DFT results

- CuZnAl (space group Imm2): DFT-r2SCAN size of the Zn NMR quadrupolar coupling C_Q 8.83 MHz, highest ν_NQR(Zn) 2.47 MHz, EFG V_zz (Al) -1.29 ×10²¹ V/m², EFG asymmetry parameter η at the Al site 0.39, size of the Al NMR quadrupolar coupling C_Q 4.56 MHz, highest ν_NQR(Al) 1.33 MHz
- Na₄Ga₃Si₃O₁₂Br (space group P4̄3n, cubic): DFT-r2SCAN size of the O NMR quadrupolar coupling C_Q 4.86 MHz, highest ν_NQR(O) 1.41 MHz, EFG V_zz (Br) 0.00 ×10²¹ V/m²
- Ac₆PdI₁₀ (space group P1̄, triclinic): r2SCAN+rVV10 ΔE_f -1.50 eV/atom
- Zr₃Fe₂In₃ (space group P6̄2m, hexagonal): DFT-r2SCAN EFG V_zz (In) -9.89 ×10²¹ V/m², EFG asymmetry parameter η at the In site 0.68, size of the In NMR quadrupolar coupling C_Q 185 MHz, highest ν_NQR(In) 29.6 MHz
- RbCrSnO₄ (space group Pm, monoclinic): r2SCAN+U Néel temperature T_N 32 K, T_MF 82 K, Curie-Weiss temperature θ_CW 38 K, magnon bandwidth W 25 meV, largest spin-wave velocity 3.1 km/s
- cubic Hf3N4 (space group I-43d): revPBE shear modulus (isotropic average) 102 GPa, isotropic Young's modulus 258 GPa, aggregate Poisson's ratio 0.267, elastic constant C11 344 GPa, elastic constant C12 105 GPa, elastic constant C13 105 GPa
- RaAlInTe₄ (space group I222, orthorhombic), -1.2% uniaxial deformation along [100]: DFT-r2SCAN calculated bandgap energy 1.57 eV
- BaZn₂InSn, (100)-oriented slab, thickness: approx. 9 Å, indexing: ordered cell, substitution: Tl for outermost In: DFT-HSE06 (remark: doubtful) density of states within about 0.2 eV of the Fermi energy 0.341 states/eV per atom
- sodium aluminum hydroxycarbonate (space group Imma, orthorhombic): r2SCAN + SOC energy separation of the spin-split valence bands 0.00 meV, valence-band spin-splitting strength α_v 0.00 eV Å, spin splitting of the conduction band 0.00 meV, coefficient α of the linear-in-k spin splitting in the conduction band 0.00 eV Å
- diamond-cubic germanium, point defect Alᵢ: a hydrogen-like model (on r2SCAN's band mass) (remark: a hydrogen-like estimate) donor level below the CBM 0.01 eV, min(E_T − E_V, E_C − E_T) for the deepest defect level 0.01 eV
- Y₃Mg (space group P4/mmm, tetragonal): DFT-r2SCAN plasma energy ħω_p 2.32 eV, root mean square (RMS) electron velocity on the Fermi surface 2.55 ×10⁵ m/s, electrical resistivity times electron MFP 25.2 ×10⁻¹⁶ Ω m², lowest free-carrier plasma energy 2.08 eV, maximum plasma frequency 2.44 eV, ρ × λ (best axis) 23.4 ×10⁻¹⁶ Ω m²
- YAgP2Se6 (space group P-31c): r2SCAN+rVV10 hole effective mass in the ab plane 1.8 m0, m_h* (∥ c) 1.6 m0
- Ba2BiSbO6 (space group C2/m), electrons: r2SCAN + SOC thermoelectric power (TEP) at 900 K with doping of 1e+18 per cubic centimetre -643 μV/K, thermoelectric power (TEP) at 900 K with doping of 1e+19 per cubic centimetre -446 μV/K, thermoelectric power (TEP) at 900 K with doping of 1e+20 per cubic centimetre -258 μV/K, thermoelectric power (TEP) at 900 K with doping of 1e+21 per cubic centimetre -105 μV/K
- V₆CoAs (space group Pm3̄, cubic): DFT-r2SCAN volume-specific absorption cross-section σ_abs/V of a small sphere in H₂O (400–700 nm) 11 μm²/μm³, volume-specific absorption cross-section σ_abs/V of a small sphere in H₂O (700–1350 nm) 2.6 μm²/μm³
- ordered Ga₀.₇₅Al₀.₂₅Sb (space group P4̄3m, cubic): HSE06 + SOC undoped electrical conductivity over relaxation time at 600 K 0.0016 ×10¹⁸ per Ω m s, undoped electrical conductivity over relaxation time at 900 K 0.046 ×10¹⁸ per Ω m s
- B17H17S2 (space group P-1): r2SCAN+rVV10 shifted to the HSE06 gap lowest photon energy with direct absorption coefficient α_dir ≥ 1 μm⁻¹ 3.98 eV, calculated absorption edge offset above E_g 0.08 eV, lowest photon energy with direct absorption coefficient α_dir ≥ 10 μm⁻¹ 4.06 eV, α at 589 nm (direct transitions only) 0.00 per μm, theoretical maximum power conversion efficiency of a 0.5 μm thick solar cell from direct absorption 0.0 %